DFT results

Task: estimate the DFT-r2SCAN result for Al2 La1 Pt1 Rh1 [P4/nmm, #129].
Answer: CIE L* 78, a* value 0.00, b* (CIELAB color) 3 and chroma (C*ab) 3

Task: estimate the DFT-PBEsol result for a neutral Br vacancy (6-fold site) in Rb2GeClBr3 [Immm] (35-atom cell).
Answer: net μ_spin per cell 1 Bohr magnetons and maximum spin magnetic moment on a single atom 0.074 Bohr magnetons

Task: estimate the r²SCAN+rVV10 with HSE06 band edges result for hexagonal CuI(11-20) grown on spinel ZnAl2S4(100).
Answer: Ev(film) - Ev(substrate) 2.20 eV and Ec(film) - Ec(substrate) 1.38 eV

Task: estimate the DFT-PBEsol result for Ag1 Cu1 Si1 Te4 Zn1 [I-4, #82].
Answer: bulk modulus B0 55 GPa